Simulation summary

- MgHf4InN2 [P-6m2], (11-20) surface, 8.0 Å film: r²SCAN density of states within about 0.2 eV of the Fermi level 0.565 states/eV per atom
- TaNb2VO8 (0 1 0) [Imm2], 6.8 Å film: HSE (remark: not the ground state; doubtful) theoretical band gap 0.77 eV
- Rb3SBr [Pnma]: r2SCAN+rVV10 theoretical band gap 2.10 eV
- a-Zn-Ga-O (cation ratio Zn:Ga = 66:34): r2SCAN+rVV10 (remark: a learned potential made the glass) density 5.33 g/cm³
- Pt4Ta3 [I4/mmm]: MACE-MPA-0 (machine-learned potential) lowest optical phonon at the zone centre (negative if imaginary) 62.06 cm⁻¹
- FeMnGe [Pnma]: r²SCAN log moment slope with log volume 0.59, hydrostatic bulk modulus 139 GPa
- Ge8Se7S [P-1], at 300 K: r2SCAN+rVV10 median free path (heat carriers) 35 nm, median speed (heat carriers) 1.7 km/s, median lifetime (heat carriers) 19 ps
- Bi3GaPd12 [P4/mmm]: r²SCAN nearest neighbours (Pd–Ga) 2.73 Å, nearest neighbours (Pd–Pd) 2.73 Å, nearest neighbours (Pd–Bi) 2.86 Å
- ZrSi2O6 [C2/c], N on O's site, site 8f at 0.12 0.06 0.64, in the growth that favours it most: r2SCAN with HSE06 band edges formation energy with Fermi level at valence band top (charge +1) 1.41 eV, formation energy with Fermi level at valence band top (charge 0) 2.53 eV, formation energy with Fermi level at valence band top (charge -1) 5.18 eV
- Cd3ZnBa2Ge4 [C222]: HSE theoretical band gap 0.00 eV
- Zn2Co3Ge2 (0001) [R-3m], 12.9 Å film: r²SCAN theoretical band gap 0.00 eV
- YScPd2Al4 [Amm2]: r²SCAN (remark: metallic, and in good metals electrons carry most of the heat) bulk over shear modulus 1.85, longitudinal sound speed 5.90 km/s, transverse sound speed 3.31 km/s, mean sound speed 3.68 km/s, Debye temperature 417 K, minimum lattice thermal conductivity 1.0 W/(m K)
- Cu2La2O5 [C2/m]: r²SCAN electron mass (along b) 2.6 m_e, electron mass (at 25° from [10−1]) 14 m_e, electron mass (at 24° from [101]) 29 m_e
- SnGa4 [C2/m]: r²SCAN reflectance (450 nm) 75 %, reflectance (550 nm) 77 %, reflectance (633 nm) 80 %, reflectance (650 nm) 80 %
- Rb2PmYSe4 [P2/m]: HSE (remark: 4f levels left out) theoretical band gap 2.69 eV
- InYNa2O4 [P2/m]: vdW-DF2 shear modulus (Hill average) 49.98 GPa, Young's modulus (Hill average) 124.6 GPa, Poisson's ratio (Hill average) 0.246, longitudinal speed of sound in a polycrystal 5.647 km/s, transverse speed of sound in a polycrystal 3.276 km/s
- Cd2PdLi [Fm-3m]: r²SCAN volume 17.0 Å³/atom
- Al3InLa2 [Fmmm]: r²SCAN interband ε2 (0.5 eV) 13, interband ε2 (0.75 eV) 11, interband ε2 (1 eV) 16, interband ε2 (1.25 eV) 23, interband ε2 (1.5 eV) 20, interband ε2 (2 eV) 16
- Pb2NbO8Se2Cl [P2_1]: r²SCAN electronic permittivity 4.23, ionic permittivity 18.8, refractive index 2.06, birefringence 0.201, reflectance below the gap 0.120, electronic polarisability 29.1 Å³ per formula unit
- AgRhSr3 [P2_1/c]: r²SCAN plasma frequency 1.77 eV, rms Fermi velocity 2.83 ×10⁵ m/s, resistivity times mean free path 47.0 ×10⁻¹⁶ Ω m², lowest plasma frequency 1.70 eV, highest plasma frequency 1.83 eV, resistivity times mean free path along best axis 44.2 ×10⁻¹⁶ Ω m²
- tetragonal scheelite lutetium niobate: HISS theoretical band gap 6.30 eV
- Mo2W3V [Cmmm]: r²SCAN elastic constant (C44) 116 GPa, elastic constant (C55) 160 GPa, elastic constant (C66) 116 GPa
- NpCuF6 [P-1]: r²SCAN energy above hull 50 meV/atom, cohesive energy 4.83 eV/atom, density 5.81 g/cm³, formation energy with spin-orbit coupling -3.137 eV/atom
- Sn3CuPd4Sr2 [P-4m2]: r²SCAN interband ε2 (3 eV) 6.5, interband ε2 (5 eV) 5.1
- Ir5Ti2Ge [Pbam]: r²SCAN plasma frequency 2.45 eV, rms Fermi velocity 2.98 ×10⁵ m/s, resistivity times mean free path 26.5 ×10⁻¹⁶ Ω m², lowest plasma frequency 2.05 eV, highest plasma frequency 2.98 eV, resistivity times mean free path along best axis 18.6 ×10⁻¹⁶ Ω m²
- monoclinic caesium hydrogen sulfate, conduction electrons: r2SCAN + spin-orbit coupling Seebeck coefficient at 600 K (doping 1e+18 per cm³) -494 μV/K, Seebeck coefficient at 600 K (doping 1e+19 per cm³) -298 μV/K, Seebeck coefficient at 600 K (doping 1e+20 per cm³) -124 μV/K
- Al8Mo3 [C2/m]: r2SCAN + spin-orbit coupling (remark: The undoped crystal's own electrons and holes change the coefficient by 10 μV/K or more up to 10²⁰ per cm³ at 300 K, up to 10²¹ at 600 K and up to 10²¹ at 900 K, and the second set's often at heavier doping and lower temperature too. Those values, of which some even have their sign reversed, hang on the overlap, and on giving electrons and holes the same relaxation time. HSE06 gives these bands a gap of 0.18 eV) undoped Seebeck coefficient (300 K) -23 μV/K, undoped Seebeck coefficient (600 K) -44 μV/K, undoped Seebeck coefficient (900 K) -58 μV/K
- Ti4Sr4O11 [Amm2]: LDA net magnetic moment 0.00 μB/atom
- PaBa2Na3S6 [C2/m]: r2SCAN + spin-orbit coupling valence spin splitting 0.00 meV, valence spin splitting coefficient α 0.00 eV Å, conduction spin splitting 0.00 meV, conduction spin splitting coefficient α 0.00 eV Å
- IrRuFeNb [Pmmm]: r²SCAN plasma frequency 4.63 eV, rms Fermi velocity 4.59 ×10⁵ m/s, resistivity times mean free path 11.5 ×10⁻¹⁶ Ω m², lowest plasma frequency 4.27 eV, highest plasma frequency 5.05 eV, resistivity times mean free path along best axis 9.53 ×10⁻¹⁶ Ω m²
- ZrSc3Si8 [Pmm2]: r²SCAN net magnetic moment 0.00 μB/atom
- Ga2InAg5 [Immm]: r²SCAN mean Bader charge (Ag) -0.12 e, mean Bader charge (In) 0.28 e, mean Bader charge (Ga) 0.16 e